Computed values

1. GaTa2C MAX phase, Ta 4f, reference: tantalum, in space group 229: r²SCAN core-level binding energy referenced to the Fermi level 23.04 eV, core-level shift (CLS) 1.44 eV, ΔBE (initial-state contribution) 1.34 eV, final-state contribution to the core-level shift 0.10 eV